| Compound | Space group | Method | Remark | Result |
|---|---|---|---|---|
| GaCrTeO₆ | P4₂nm | r²SCAN+U and HSE06 | signs depend on the cell's orientation | d15 0.3 pC/N; d31 0.1 pC/N; d33 -0.2 pC/N |
| Mg3HgSe4 | P-43m | r²SCAN+rVV10 and r²SCAN | signs depend on the cell's orientation | d14 11.6 pC/N |
| WOF₄ | I4 | r²SCAN+rVV10 and r²SCAN | signs depend on the cell's orientation | d14 0.9 pC/N; d15 -3.9 pC/N; d31 -7.5 pC/N; d33 18.4 pC/N |